We ran r2SCAN meta-GGA on orthorhombic Sn4OF6 (space group No. 19) and found that its principal component of the electric field gradient at the oxygen site is -7.70 ×10²¹ V/m², its η of the EFG at O is 0.04, its modulus of the oxygen nuclear quadrupole coupling e²Qq/h is 4.77 MHz and its O NQR frequency ν_NQR (highest line) is 1.43 MHz.

We ran rev-vdW-DF2 on NiCuIn4 (space group P4/mmm) (remark: doubtful: it includes the strain energy of another functional's geometry) and found that its enthalpy of formation is -0.06 eV per atom.